Simulation summary

crystal	symmetry	case	functional	remark	result
AgMnSe2	R3m	-	r²SCAN	not the ground state	lowest zone-center optical phonon frequency (negative if imaginary) 43.04 1/cm
rhombohedral V$_{8}$Co	R$\bar{3}$	-	r²SCAN	-	shear modulus G 44 GPa; tensile modulus 122 GPa
hexagonal V$_{4}$SnC$_{2}$S	P$\bar{6}$m2	-	r²SCAN	-	mean atoms-in-molecules (AIM) charge on V 1.34 e; mean atoms-in-molecules (AIM) charge on Sn -0.57 e; mean atoms-in-molecules (AIM) charge on C -1.81 e; mean atoms-in-molecules (AIM) charge on S -1.16 e
trigonal Nb$_{2}$Fe	P$\bar{3}$m1	-	MACE-MPA-0 (machine-learned potential)	-	lowest zone-center optical phonon frequency (negative if imaginary) 153.2 1/cm
zinc-blende BeTe(110) on top of tetragonal InGaP$_{2}$(100) [zincblende (110)], fit 3	-	-	r²SCAN+rVV10	this method missed its lab check	valence band step from InGaP$_{2}$ to BeTe 0.06 eV; conduction band step from InGaP$_{2}$ to BeTe 0.71 eV
TiCu2Zn	F-43m	-	r²SCAN	-	interband imaginary permittivity ε″ at 3 eV 12; interband imaginary permittivity ε″ at 5 eV 8.7
AgBi2Cl8	P-1	-	r²SCAN+rVV10	-	elastic stiffness constant C$_{11}$ 19.7 GPa; elastic stiffness constant C$_{12}$ 9.4 GPa; elastic stiffness constant C$_{13}$ 13.1 GPa; elastic stiffness constant C$_{22}$ 16.3 GPa; elastic stiffness constant C$_{23}$ 7.2 GPa; elastic stiffness constant C$_{33}$ 23.6 GPa
triclinic C$_{30}$H$_{28}$N$_{2}$O$_{4}$	P$\bar{1}$	-	r²SCAN+rVV10	-	energy above hull (E$_{hull}$) 161 meV per atom; cohesion energy 5.12 eV atom⁻¹; volumetric mass density 1.41 g cm⁻³
Mg7In2Ga	P3m1	-	r²SCAN	-	electric field gradient (EFG) V$_{zz}$ at gallium nuclei -0.46 ×10²¹ V/m²; EFG asymmetry parameter η at the Ga site 0.00; Ga quadrupolar coupling constant C$_{Q}$ (absolute value) 1.91 MHz; Ga NQR frequency ν$_{NQR}$ (highest line) 0.954 MHz
Ra4BiP3H4	R3m	-	rMS-RPBEl	-	calculated direct band gap 0.907 eV
monoclinic CaMg$_{3}$Si$_{4}$O$_{12}$	C2	300 K	r²SCAN	-	median speed of the phonons responsible for heat conduction along the easiest heat-flow direction 3.1 km s⁻¹; median τ of heat-carrying phonons along the κ$_{max}$ direction 3.6 ps
Zr2TiNi3PdAs4	Pm	-	r²SCAN	-	density of states at the Fermi energy 0.17 per eV per atom
K2TaNbO6	Cm	-1% uniaxial strain along [001]	optB88-vdW	-	electron effective mass 0.48 m0
KHgInCl6	P-31c	-	HSE06	-	calculated energy band gap 4.2 eV
monoclinic La$_{2}$C$_{2}$N$_{4}$ClF	Pm	-	HSE06	-	volume 15 Å^3/atom
LaY3(BO3)4	R32	-	r²SCAN	-	hole effective mass in the ab plane 2.2 m0; m$_{h}$* along c 2.7 m0
orthorhombic Y$_{4}$Au$_{3}$Si	Pmm2	-	r²SCAN	-	mean atoms-in-molecules (AIM) charge on Y 1.73 e; mean atoms-in-molecules (AIM) charge on Au -1.79 e; mean atoms-in-molecules (AIM) charge on Si -1.57 e
monoclinic Li$_{2}$SrGeO$_{2}$S$_{2}$	C2	-	r²SCAN shifted to the HSE06 gap	-	direct absorption onset at α = 1 μm⁻¹ 4.78 eV; calculated onset energy in excess of the band gap E$_{g}$ 0.05 eV; direct absorption onset at α = 10 μm⁻¹ 5.19 eV; α$_{direct}$ at λ = 589 nm 0.00 per μm; photovoltaic efficiency limit of a 0.5 μm film from direct optical transitions 0.0 %
rhombohedral ScAu$_{4}$ZnAl$_{2}$	R$\bar{3}$m	-	r²SCAN	-	Drude plasma frequency 5.69 eV; Fermi velocity v$_{F}$ (rms) 7.34 ×10⁵ m/s; interconnect figure of merit ρλ 11.8 ×10⁻¹⁶ Ω m²; lowest Drude plasma frequency 5.57 eV; maximum plasma frequency 5.76 eV; ρλ along the most favorable axis 11.6 ×10⁻¹⁶ Ω m²
orthorhombic Ba$_{2}$CmO$_{4}$	Pbam	-	r²SCAN shifted to the HSE06 gap	-	refractive index for 589 nm light polarised parallel to the a-axis 1.87; refractive index along the b axis at 589 nm 2.39; real part of the refractive index for E ∥ c at 589 nm 1.95
BaLaCuTe3	Pnma	-	r²SCAN+rVV10	-	vibrational Helmholtz free energy at 50 K 16 meV per atom; vibrational Helmholtz free energy at 100 K 8 meV per atom; vibrational Helmholtz free energy at 200 K -22 meV per atom; vibrational Helmholtz free energy at 298 K -65 meV per atom; vibrational Helmholtz free energy at 600 K -241 meV per atom; vibrational Helmholtz free energy at 1000 K -534 meV per atom
beta-potassium ditelluride	P6$_{3}$/mmc	conduction electrons	r²SCAN+SOC	The undoped crystal's own electrons and holes change the coefficient by 10 μV/K or more up to 10¹⁸ per cm³ at 900 K, and the second set's often at heavier doping and lower temperature too. Those values hang on the gap, and on giving electrons and holes the same relaxation time. r2SCAN usually makes a gap too narrow. HSE06 gives these bands a gap of 1.19 eV	Seebeck coefficient at 600 K and a carrier concentration of 1e+18 cm⁻³ -488 μV/K; Seebeck coefficient at 600 K and a carrier concentration of 1e+19 cm⁻³ -294 μV/K; Seebeck coefficient at 600 K and a carrier concentration of 1e+20 cm⁻³ -127 μV/K
LaPtIn	P-62m	-	r²SCAN	-	resistivity × MFP, worst axis 24.5 ×10⁻¹⁶ Ω m²
trigonal Sn$_{4}$S$_{3}$Se$_{2}$Te$_{3}$	P3m1	neutral vacancy on the S sublattice (site 1 of 3), 36-atom supercell, elemental reference states	PET-OMAD-S (machine-learned potential)	doubtful: it includes the strain energy of another functional's geometry	E$_{f}$ 0.4 eV